Simulation summary

When an Ag_In center in amorphous In2O3 (Δμ_Ag = 0 (fcc), Δμ_In = 0 (tetragonal), E_F − E_VBM = 0, site average) is calculated with DFT (r2SCAN) (remark: the same calculation in HSE06 failed its lab check; a learned potential made the glass), the formation energy for q = +1 is 4.62 eV, the formation energy for q = 0 is 4.79 eV, the formation energy for q = -1 is 5.75 eV and the formation energy for q = -2 is 7.40 eV.

We ran DFT (r2SCAN) on a Lu_Y center in amorphous Y2O3 (site average, E_F = 0 at the VBM, chemical potentials from bulk hcp Lu and hcp Y) (remark: the same calculation in HSE06 failed its lab check; a learned potential made the glass) and found that its formation energy for q = +1 is -0.07 eV, its formation energy for q = 0 is 0.08 eV and its formation energy for q = -1 is 4.01 eV.

We ran DFT (r2SCAN) on an Al_i center in amorphous AlN (site-averaged, E_F at VBM, μ_Al from fcc Al) (remark: the same calculation in HSE06 failed its lab check in oxides; a learned potential made the glass) and found that its formation energy for q = +3 is -2.67 eV, its formation energy for q = +2 is -1.15 eV and its formation energy for q = +1 is 0.32 eV.

When As on Si's site in amorphous La2Si2O7 (mean over sites, Fermi level at the valence band's top, against black As and Si) is calculated with DFT (r2SCAN) (remark: the same calculation in HSE06 failed its lab check; a learned potential made the glass), the formation energy for q = +1 is 3.34 eV, the formation energy for q = 0 is 6.06 eV and the formation energy for q = -1 is 7.34 eV.

We ran DFT (r2SCAN) on a Zr_Al center in amorphous Al2MgO4 (site-averaged, E_F = E_VBM, chemical potentials referenced to ω-Zr and fcc Al) (remark: the same calculation in HSE06 failed its lab check; a learned potential made the glass) and found that its formation energy for q = +1 is -2.39 eV, its formation energy for q = 0 is 1.83 eV and its formation energy for q = -1 is 5.47 eV.

When a Si_Ga center in amorphous InGaZnO4 (average over sites, Fermi level pinned to the valence-band edge, elemental reservoirs Si and alpha-phase Ga) is calculated with DFT (r2SCAN) (remark: the same calculation in HSE06 failed its lab check; a learned potential made the glass), the formation energy for q = +1 is -4.32 eV.

We ran DFT (r2SCAN) on an Al_i center in amorphous TiO2 (site-averaged, E_F at VBM, μ_Al from fcc Al) (remark: the same calculation in HSE06 failed its lab check; a learned potential made the glass) and found that its formation energy for q = +3 is -10.41 eV, its formation energy for q = +2 is -7.66 eV and its formation energy for q = +1 is -4.81 eV.

We ran RPA+ on r2SCAN's orbitals on a neutral I vacancy in RbI (rock-salt, charge 0, unpaired electrons: 1) (remark: this method missed its lab check) and found that its defect formation energy (DFE) w.r.t. one half of a free I2 molecule is 4.14 eV.